Simulation summary

Ti10GeBi6 (#162) / DFT-r2SCAN / cell volume (17 atoms) 334.4 Å³
Fe2Ni (#139) / PW91 / cell volume 69.40 Å³ / number of formula units Z 2
Ca2In (#139) / PET-MAD-S 1.6 (machine-learned potential) / cell volume (Z = 2) 199.6 Å³ / volume per atom 33.27 Å³
WBi (#164) / r²SCAN+rVV10 / cell volume (80 atoms) 2058 Å³
AgInTe2 (#122) / vdW-DF2 / cell volume (16 atoms) 617.3 Å³
NaTl2RhF6 (#225) / DFT-PBE / cell volume 652.0 Å³ / number of formula units Z 4
K5AgO2Po (#123) / DFT-r2SCAN / cell volume (9 atoms) 274.6 Å³
SrPu2S4 (#63) / r²SCAN+rVV10 / cell volume (Z = 4) 720.2 Å³
HgVO3 (P-1) / r²SCAN+rVV10 / cell volume 137.1 Å³ / number of atoms in the cell 10
Ru2Al3 (#194) / DFT-PBE / cell volume (10 atoms) 158.2 Å³
CsUZrTe5 (Pmma) / r²SCAN+rVV10 / cell volume 559.5 Å³ / number of atoms in the cell 16
YRhSi (Pnma) / r²SCAN+rVV10 / cell volume 213.8 Å³ / number of atoms in the cell 12 / volume per atom 17.82 Å³
KLiTa2O6 (#146) / DFT-PBE / cell volume (hexagonal axes) 386.7 Å³ / number of formula units Z 3
K2AgLaCl6 (#225) / DFT (LDA) / cell volume (40 atoms) 1193 Å³
Sn3Te (#123) / DFT-PBEsol / cell volume 116.0 Å³ / number of formula units Z 1 / volume per atom 29.00 Å³
GaS (#160) / DFT (LDA) / cell volume (hexagonal axes) 249.2 Å³ / number of atoms in the cell 12 / volume per atom 20.77 Å³
CsCO3 (R-3c) / DFT-PBEsol / cell volume (hexagonal axes) 691.2 Å³ / number of atoms in the cell 30
Pd5Pt5Cu2 (C2/m) / DFT-r2SCAN / cell volume 349.2 Å³ / number of formula units Z 2
Cs2ZnGe3S8 (#14) / MS2 (remark: it relaxed far from the starting structure) / cell volume (Z = 4) 1638 Å³ / volume per atom 29.25 Å³
CuCrTe2 (#115) / SevenNet-0 (machine-learned potential) / cell volume 111.8 Å³ / number of atoms in the cell 4 / volume per atom 27.95 Å³
Rb4Ag2Ti3F20 (#119) / r²SCAN+U / cell volume (58 atoms) 1184 Å³ / volume per atom 20.41 Å³
Ag2InAlO4 (#164) / DFT-r2SCAN / cell volume 102.6 Å³ / number of formula units Z 1 / volume per atom 12.83 Å³
GeSi3O8 (#115) / rigid-ion Morse (force field) / cell volume 215.1 Å³ / number of atoms in the cell 12
HgCdS2 (#8) / Stillinger-Weber (force field) / cell volume 399.7 Å³ / number of formula units Z 4